First-principles data

[r2SCAN meta-GGA] MnScCr2Se6 in R3: calculated band gap = 0.00 eV
[r2SCAN meta-GGA] tetragonal AgAl3As2Se2 in #115: largest shear thickness coupling k2 = 0.3 %, largest clamped film e31f = 0.09 C/m², largest harvesting figure = 0.1 GPa
[r2SCAN meta-GGA] rhombohedral Pr4Si3S12 in #161: mean Bader charge (Pr) = 2.02 e, mean Bader charge (Si) = 2.71 e, mean Bader charge (S) = -1.35 e
[r2SCAN meta-GGA] tetragonal CaPtAl6 in #123: mean Bader charge (Ca) = 1.36 e, mean Bader charge (Al) = 0.55 e